DFT results

Calculations on MgNi2P2 (I4/mmm) with a learned potential, harmonic, at constant volume, on a structure that the potential relaxed and DFT didn't yield a harmonic vibrational heat capacity at T = 298 K using a machine-learning force field (MLFF) of 110.5 J/(mol K).
Calculations on NaSb (P21/c) (element: Na) with a learned potential, harmonic, at constant volume, on a structure that the potential relaxed and DFT didn't yield a harmonic vibrational heat capacity at T = 298 K using a machine-learning force field (MLFF) of 48.4 J/(mol K).
Calculations on Au2Sc3F15 (P-1) with a learned potential, harmonic, at constant volume, on a structure that the potential relaxed and DFT didn't yield a harmonic vibrational heat capacity at T = 298 K using a machine-learning force field (MLFF) of 410 J/(mol K).
Calculations on HgBeCl4 (P42/m) with a learned potential, harmonic, at constant volume, on a structure that the potential relaxed and DFT didn't yield a harmonic vibrational heat capacity at T = 298 K using a machine-learning force field (MLFF) of 130.8 J/(mol K).